formula & theory & highest zone-centre line's slope with pressure [cm⁻¹ per GPa] & highest zone-centre line's Grüneisen parameter & highest Raman-active line's slope with pressure [cm⁻¹ per GPa] & least Grüneisen parameter of a zone-centre line above 50 cm⁻¹ & bulk modulus under hydrostatic pressure [GPa] & highest vibration at Γ, without the longitudinal shift [cm⁻¹] \\
\hline
chalcopyrite BeSiAs$_{2}$ & r²SCAN+rVV10 & 8.88 & 1.36 & 8.88 & -0.62 & 86 & 560 \\